formula  space group  case  method  work function [eV]  experimental value
PrCo2In  Pmma  (101) surface, ending in Pr over Co  r2SCAN  2.80  -
Ba<sub>2</sub>PdO<sub>4</sub>  I4/mmm  (001) surface  r2SCAN  3.28  -
MoNiAs  P-62m  (10-10) surface, 15.5 Å film  PBEsol  4.31  -
alpha-tantalum  -  (001) surface, 11.5 Å film  HSE06  3.83  work function = 4.15 eV (single crystal, (001) face)